DFT results

Within r²SCAN, K2ZnSnSe4 [P4/nbm] is found to have a magnetic moment of 0.00 Bohr magnetons per atom.
Ca2Au4Al5 [Fmmm] was studied in r²SCAN, where its average volume of calcium atoms by Bader partitioning equals 14.3 Å^3, its average volume of gold atoms by Bader partitioning equals 32.2 Å^3 and its average volume of aluminum atoms by Bader partitioning equals 12.3 Å^3.